Simulation summary

r2SCAN+U run on Sr4Ti3VO12 [I4/mmm] finished: density of states effective mass for electrons = 1.7 mₑ, effective density of states in the conduction band at 300 K = 5.5e+19 cm^-3, splitting between the lowest CB and the next like-spin CB = 0.00 eV, hole effective mass mp* = 6.3 mₑ, hole DOS effective mass = 11 mₑ, hole effective density of states (Nv) at 300 K = 8.8e+20 cm^-3